| compound | space group | method | electron-phonon coupling λ |
|---|---|---|---|
| AlTiMo3N6 | P6322 | linear response in PBEsol | 0.70 |